Ru<sub>2</sub>RhNi<sub>2</sub>Ga<sub>5</sub> in R-3m, #166, uniaxial strain ∥ [0001]: -0.5% / r2SCAN / avg. transverse strain ε<sub>T</sub>: 0.142 %
Ba<sub>2</sub>ZnO<sub>3</sub> in Immm, #71, uniaxial strain ∥ [100]: +2% / HSE06 / avg. transverse strain ε<sub>T</sub>: -0.515 %
TaRu in P4/mmm, #123, uniaxial strain ∥ [001]: -1.5% / r2SCAN / avg. transverse strain ε<sub>T</sub>: 0.519 %